When Mg3NiO4 [Pm-3m] is calculated with r2SCAN+U, the cell volume V is 74.16 Å³ and the number of atoms in the cell is 8.